With DFT-HSE06, we obtain for Nb3VCrN5 (R3m, #160) a conventional cell volume (hexagonal axes) of 301.8 Å³ and a number of atoms in the cell of 30.
With r²SCAN+SOC, we obtain for ordered Sn0.125Si0.375Ge0.5 (P-43m, #215) a conventional cell volume of 183.9 Å³ and a number of atoms in the cell of 8.
Calculations on BaHI (P4/nmm, #129) with DFT-PBE yield a conventional cell volume (Z = 2) of 177.2 Å³.
With WC, we obtain for CaMgC2N4 (R-3m, #166) a conventional cell volume (hexagonal axes) of 304.9 Å³ and a number of formula units Z of 3.
With DFT (LDA), we obtain for GeSe (R-3m, #166) a conventional cell volume (hexagonal axes, Z = 6) of 266.3 Å³ and a volume per atom of 22.19 Å³.
Calculations on ZrOsFeSn (P-43m, #215) with DFT-HSE06 yield a conventional cell volume of 254.0 Å³ and a number of atoms in the cell of 16.
With AM05, we obtain for Ga2CS (R3m, #160) a conventional cell volume (hexagonal axes, 12 atoms) of 193.8 Å³.
With DFT-r2SCAN, we obtain for In5BAlP7 (R3m) a conventional cell volume (hexagonal axes) of 966.0 Å³ and a number of atoms in the cell of 42.
With DFT-r2SCAN, we obtain for Ir3Ni4 (Imm2, #44) a conventional cell volume (14 atoms) of 172.6 Å³.
With PET-MAD-S 1.6 (machine-learned potential), we obtain for K3BrCl2F6 (C2/m) a conventional cell volume (24 atoms) of 562.0 Å³ and a volume per atom of 23.41 Å³.
Calculations on CdI2-type MnI2 with vdW-DF3-opt2 yield a conventional cell volume of 97.11 Å³, a number of atoms in the cell of 3 and a volume per atom of 32.37 Å³.
With DFT-HSE06, we obtain for pseudowollastonite-type BaGeO3 (C2/c) a conventional cell volume (60 atoms) of 1100 Å³.
With PET-OMat-S (machine-learned potential), we obtain for ordered PbS0.25Se0.25Te0.5 (P4mm, #99) a conventional cell volume (8 atoms) of 257.9 Å³.
Calculations on Bi2Pt2O7 pyrochlore with DFT-r2SCAN yield a conventional cell volume of 1133 Å³ and a number of formula units Z of 8.
With AM05, we obtain for HfV3P2 (I4mm, #107) a conventional cell volume of 163.3 Å³, a number of formula units Z of 2 and a volume per atom of 13.61 Å³.
With DFT-r2SCAN, we obtain for K2HfNbO6 (Fm-3m) a conventional cell volume (40 atoms) of 540.3 Å³ and a volume per atom of 13.51 Å³.
Calculations on Mn2CoSn (F-43m) with DFT (LDA) yield a conventional cell volume (Z = 4) of 199.4 Å³ and a volume per atom of 12.46 Å³.
Calculations on ZrAuGa (P63mc, #186) with PET-OMat-S (machine-learned potential) yield a conventional cell volume (Z = 2) of 113.3 Å³.
With PET-OMat-S+D3(BJ) (machine-learned potential), we obtain for CdSnO2 (Pmm2) a conventional cell volume (12 atoms) of 204.4 Å³.
With DFT-PBE, we obtain for Bi3SbSeTe5 (Cm, #8) a conventional cell volume (20 atoms) of 706.6 Å³ and a volume per atom of 35.33 Å³.
With DFT-r2SCAN, we obtain for Cs2TeF4Cl2 (I4/mmm) a conventional cell volume (Z = 2) of 557.6 Å³ and a volume per atom of 30.98 Å³.
Calculations on Lu4B2O9 (P21/c, #14) with PBE0 yield a conventional cell volume of 682.2 Å³, a number of formula units Z of 4 and a volume per atom of 11.37 Å³.
With DFT-r2SCAN, we obtain for In3Au (Fm-3m, #225) a conventional cell volume (16 atoms) of 377.8 Å³ and a volume per atom of 23.61 Å³.
Calculations on WCo2GeSi2 (P4mm) with DFT-r2SCAN yield a conventional cell volume of 72.38 Å³, a number of formula units Z of 1 and a volume per atom of 12.06 Å³.